Formula; Symmetry; System; Functional; Remark; Seebeck coefficient at 300 K (doping 1e+18 per cm³) [μV/K]; Seebeck coefficient at 300 K (doping 1e+19 per cm³) [μV/K]; Seebeck coefficient at 300 K (doping 1e+20 per cm³) [μV/K]
ordered Cd0.8Zn0.2O; I4, no. 79; n-type carriers; r2SCAN + SOC; The undoped crystal's own electrons and holes change the coefficient by 10 μV/K or more up to 10¹⁸ per cm³ at 300 K, up to 10¹⁹ at 600 K and up to 10¹⁹ at 900 K, and the second set's often at heavier doping and lower temperature too. Those values hang on the gap, and on giving electrons and holes the same relaxation time. r2SCAN usually makes a gap too narrow. HSE06 gives these bands a gap of 1.05 eV; -233; -94; -25